DFT results

Within DFT (PBEsol), Co₆Ir (P-3m1) is found to have a volume of the conventional unit cell (14 atoms) of 155.8 Å³.

Within HSE06 hybrid DFT, BeAg₂PbTe₃Se (P1) is found to have a cell volume of 236.3 Å³ and a number of formula units Z of 1.